PBEsol on HSE06 bands + spin-orbit coupling run on HgO in P3221, electrons finished: drift mobility at 300 K = 15 cm² V⁻¹ s⁻¹, weighted mobility μw at 300 K = 36 cm² V⁻¹ s⁻¹, diffusivity at 300 K = 0.39 cm²/s, momentum relaxation time at 300 K = 9.3 fs, acoustic phonon contribution to resistivity (to the nearest 5%) = 5, 300 K effective mass for conductivity calculations = 1.1 m_e
PBEsol on HSE06 bands + spin-orbit coupling run on hafnium zirconate (HfZrO4) in P2_1, No. 4, conduction electrons (remark: Along at least one direction, the mobility isn't converged) finished: drift mobility at 300 K = 5.6 cm² V⁻¹ s⁻¹, weighted mobility μw at 300 K = 55 cm² V⁻¹ s⁻¹, diffusivity at 300 K = 0.14 cm²/s, momentum relaxation time at 300 K = 8.4 fs, 300 K effective mass for conductivity calculations = 2.6 m_e, total DOS mass md* at T = 300 K = 4.6 m_e